DFT results

Li2In2SeS3 (space group C2) was studied in DFT-PBEsol, where its vt (polycrystal) equals 2.034 km s⁻¹ and its Debye temperature from elastic wave velocities equals 237.7 K.

Within DFT-r2SCAN, rhombohedral CaHf(SO4)3 (space group R3c) is found to have a C11 of 100 GPa, a C12 of 48.4 GPa, a C13 of 72.3 GPa, a C33 of 81.1 GPa, a C44 of 48.3 GPa and a C14 of -19.2 GPa.